Task: estimate the r²SCAN+U result for V2F7 [C2/c].
Answer: specific heat at constant volume at 298 K 0.770 kJ/(kg K)

Q: What does r2SCAN give for Sr3ZnGe2O8 [P-3m1]?
A: The bulk elastic modulus is 103 GPa.

Q: What does r2SCAN give for LaIr4B4 [P42/n]?
A: The electronic DOS at the Fermi energy is 0.25 per eV per atom.

Q: What does PBEsol give for AlB2-type TiB2 [P6/mmm] (remark: doubtful: two programs disagree under PBEsol)?
A: The phonon-limited basal-plane resistivity at 300 K is 5.951 μΩ-cm and the c-axis electron-phonon resistivity at 300 K is 7.495 μΩ-cm.
In experiments on it, the resistivity is 7 μΩ cm and the resistivity is 6.5 μΩ cm (single crystal, along c, 293 K).

Task: estimate the r2SCAN result for a-FeBP (atomic ratio Fe:B:P = 65:22:13) (remark: a learned potential made the glass).
Answer: vibrational specific heat (harmonic, T = 500 K) 0.544 kJ/(kg K) and vibrational specific heat (harmonic, T = 600 K) 0.555 kJ/(kg K)

Q: What does r2SCAN give for Sc3Pd4Sn [P4/mmm]?
A: The computed Eg is 0.00 eV.

Q: What does MACE-MPA-0+D3(BJ) (machine-learned potential) give for W2S2SeTe [P3m1] ((0001) biaxial strain, ε = -1%)?
A: The energy difference ΔE with respect to the unstrained lattice is 2.725 meV/atom and the direction-averaged in-plane stress σip (positive for tension) is -2.204 GPa.

Task: estimate the phonons at Γ and the response to a field (r²SCAN+rVV10) result for TlCu2TaTe4 [C2] (temperature: 600, bands: hse06, carriers: holes, doping: 19).
Answer: DC dielectric constant specified in the AMSET settings 14.3 and effective polar optical phonon energy 6 meV

Q: What does OFR2 give for La2Pt2SiGe3 [Amm2]?
A: The computed Eg is 0.00 eV.

Q: What does r2SCAN give for Ra2PoF8 [Imm2]?
A: The average electron effective mass is 3.40 m₀.

Task: estimate the AMSET (on r²SCAN's bands) result for Rb4PtC2I2 [C2/m] (light: sun, lifetime: 1, gap: HSE06, bands: semilocal).
Answer: μe in the photovoltaic cell 9.4 cm²/Vs and hole drift mobility in the PV cell 6.7 cm²/Vs

Task: estimate the r2SCAN result for Au4InSnSb2 [I4/mmm].
Answer: n(Sn 5s) per atom summed over filled states 1.7, mean energy of the filled tin 5s states measured from the Fermi level -7.04 eV, n(Sn 5p) per atom summed over filled states 2.5, mean energy of the filled tin 5p states measured from the Fermi level -3.45 eV, n(Sb 5s) per atom summed over filled states 1.8 and mean energy of the filled antimony 5s states measured from the Fermi level -9.24 eV

Task: estimate the r²SCAN + spin-orbit coupling result for BaInGeF [P4/nmm] (remark: The undoped crystal's own electrons and holes change the coefficient by 10 μV/K or more up to 10²⁰ per cm³ at 300 K, up to 10²¹ at 600 K and up to 10²¹ at 900 K, and the second set's often at heavier doping and lower temperature too. Those values, of which some even have their sign reversed, hang on the overlap, and on giving electrons and holes the same relaxation time. r2SCAN can close a real gap. HSE06 gives these bands no gap).
Answer: undoped thermopower S at 600 K with relaxation time inversely proportional to the DOS -8 μV K⁻¹ and undoped thermopower S at 900 K with relaxation time inversely proportional to the DOS -20 μV K⁻¹

Q: What does r2SCAN give for P3-type NaVS2?
A: The average self-force constant of Na is 39 N/m, the average self-force constant of V is 129 N/m and the average self-force constant of S is 119 N/m.

Q: What does r2SCAN give for DyOs2Si2 [I4/mmm]?
A: The shear elastic modulus is 92.0 GPa, the E-modulus is 236 GPa, the transverse contraction ratio is 0.28, the calculated density is 12 g/cm^3, the hydrostatic bulk modulus is 180 GPa and the universal anisotropy is 0.16.

Q: What does r2SCAN give for Ti6AlSn [P-6m2]?
A: The formation energy per atom is -0.30 eV/atom.